DFT results

[LDA] rocksalt gallium antimonide: unit cell volume = 179.7 Å³, number of formula units Z = 4, volume per atom = 22.47 Å³
[revPBE] ZrPd (Cmcm): volume of the conventional unit cell = 156.4 Å³, number of atoms in the cell = 8
[r²SCAN-L] K2PtS2 (Cmc21): volume of the unit cell = 497.0 Å³, number of atoms in the cell = 20
[HSE06] CsCuSe (Cmcm, orthorhombic): cell volume (12 atoms) = 453.7 Å³
[r²SCAN] Pd4InAl3 (R3): cell volume (hexagonal axes) = 367.4 Å³, number of formula units Z = 3, volume per atom = 15.31 Å³
[r²SCAN] CsRbCa2Bi2 (P4mm, tetragonal): volume of the conventional unit cell = 267.1 Å³, number of formula units Z = 1
[PBE] HfZr3V2N6 (P-3m1) (remark: doubtful): unit cell volume = 135.8 Å³, number of formula units Z = 1
[r²SCAN] Sc2Fe (I4/mmm): volume of the unit cell = 111.6 Å³, number of formula units Z = 2, volume per atom = 18.60 Å³